PET-OMat-S (machine-learned potential) gives Ca8Ni3Pb (space group Pm) a unit cell volume of 371.6 Å³, a number of formula units Z of 1 and a volume per atom of 30.96 Å³.
HSE06 gives Hg2Ga2O5 (space group R3m) a unit cell volume (hexagonal axes) of 345.8 Å³ and a number of formula units Z of 3.
SevenNet-l3i5+D3(BJ) (machine-learned potential) predicts that TlGaSSe (space group P-6m2) (remark: doubtful: it relaxed to a cell whose proportions differ from the given one's by over 8%) has a unit cell volume of 229.9 Å³ and a number of formula units Z of 2.
BEEF-vdW gives Sc2Pd9Ga (space group P4/mmm) a unit cell volume of 193.4 Å³ and a number of atoms in the cell of 12.
PBE gives thallium gallium telluride (space group P4/mmm) a unit cell volume (4 atoms) of 126.7 Å³ and a volume per atom of 31.67 Å³.
PBEsol predicts that marcasite-type rhodium pernitride has a unit cell volume (Z = 2) of 54.28 Å³.
SevenNet-l3i5 (machine-learned potential) gives InLuZn (space group P-62m) a unit cell volume (9 atoms) of 195.0 Å³.
PBEsol gives Ba7RhTa16O48 (space group P-31m) a unit cell volume (Z = 1) of 1081 Å³.